DFT results

Q: What does r2SCAN give for LaBiMoO6 [Pcca]?
A: The density is 6.83 g/cm³ and the cohesive energy is 5.66 eV/atom.

Q: What does vdW-DF3-opt2 give for rhombohedral La₂GeI₂ [R3̄m, #166]?
A: The density is 5.47 g/cm³ and the energy above competing phases is -8 meV/atom.

Task: estimate the r2SCAN result for orthorhombic CsLuGeO₄ [Pna2₁, #33].
Answer: density 5.10 g/cm³, energy above competing phases 72 meV/atom and cohesive energy 5.44 eV/atom

Task: estimate the optB86b-vdW result for cuprous bromide-IV.
Answer: density 5.52 g/cm³ and energy above competing phases 52 meV/atom
Experiment gives CuBr (F-43m) a density of 5.05 g/cm³.

Task: estimate the r2SCAN result for tetragonal Ba₂HfSe₄ [I4/mmm, #139].
Answer: density 5.84 g/cm³ and cohesive energy 4.97 eV/atom

Q: What does r²SCAN+rVV10 give for SbAsS3 [P21/c]?
A: The density is 3.88 g/cm³, the energy above competing phases is 24 meV/atom and the cohesive energy is 3.24 eV/atom.
When it is measured, the density is 3.98 g/cm³ (getchellite, synthetic, X-ray density).

Task: estimate the r²SCAN+rVV10 result for RbCuBr2 [I4/mcm].
Answer: density 4.04 g/cm³, energy above competing phases 43 meV/atom and cohesive energy 3.11 eV/atom

Q: What does r²SCAN+D4 give for orthorhombic GaTeCl [Pmn2₁, #31]?
A: The density is 4.20 g/cm³ and the energy above competing phases is 14 meV/atom.
When GaTeCl (phase not stated) is measured, the density is 4.17 g/cm³.